Computed values

* CuPt3Cd8 intermetallic [Pm-3m]: GGA-PBEsol volume of the conventional unit cell 248.8 Å³, number of formula units Z 1, volume per atom 20.74 Å³
* orthorhombic perovskite ScAlO3: PET-MAD-S 1.6 (machine-learned potential) unit cell volume 186.0 Å³, number of formula units Z 4